Simulation summary

| Crystal | Space group | Method | Result |
|---|---|---|---|
| rock-salt YSe | Fm-3m | r2SCAN meta-GGA | unit cell volume 191.0 Å³; number of atoms in the cell 8 |
| Ba1 C2 N2 S2 | C2/c | PET-OMat-S (machine-learned potential) | conventional cell volume 641.4 Å³; number of atoms in the cell 28 |
| Cs1 O8 Sc1 Se2 | P-3 | r²SCAN+rVV10 | cell volume V 203.6 Å³; number of atoms in the cell 12 |
| La4Bi3Te (lanthanum bismuth telluride) | Pmmm | PET-OMAD-S (machine-learned potential) | cell volume 281.2 Å³; number of formula units Z 1 |
| K5Sr2As3 (potassium strontium arsenide) | I4/mmm | DFT-LDA | cell volume V 660.2 Å³; number of formula units Z 2 |
| S1 Se1 W1 | Pm | PBE+D3(BJ) | unit cell volume 223.7 Å³; number of formula units Z 4 |
| Pt-Ni-Cu compound Pt5Ni4Cu | P4/mmm | MACE-MPA-0 (machine-learned potential) | unit cell volume 135.0 Å³; number of atoms in the cell 10 |
| SrAu5Al2As | P4/mmm | r2SCAN meta-GGA | unit cell volume (Z = 1) 207.5 Å³ |
| Au1 P5 Sb4 | P-3m1 | r²SCAN+rVV10 | unit-cell volume (10 atoms) 207.7 Å³; volume per atom 20.77 Å³ |
| cubic BaSnO3 | Pm-3m | r2SCAN meta-GGA | volume of the unit cell 70.51 Å³; number of formula units Z 1 |
| La-Ga-Bi compound La6Ga2Bi | Immm | r2SCAN meta-GGA | conventional cell volume 1174 Å³; number of formula units Z 4 |
| Pb3Hg2Sn3S8 (lead mercury tin sulfide) | Cm | PET-OMAD-S (machine-learned potential) | conventional cell volume 753.6 Å³; number of formula units Z 2; volume per atom 23.55 Å³ |
| HfC2 (hafnium carbide) | P6/mmm | PET-OMAD-S (machine-learned potential) | cell volume 27.31 Å³; number of formula units Z 1 |
| Hf-Zr compound HfZr3 | P-6m2 | r2SCAN meta-GGA | cell volume V 275.0 Å³; number of atoms in the cell 12; volume per atom 22.92 Å³ |
| C1 Cr1 N1 Nb1 | P3m1 | SevenNet-l3i5 (machine-learned potential) | cell volume V (Z = 1) 40.09 Å³; volume per atom 10.02 Å³ |
| Ru-Rh compound RuRh3 | I4/mmm | DFT (PBEsol) | unit-cell volume (Z = 2) 107.6 Å³ |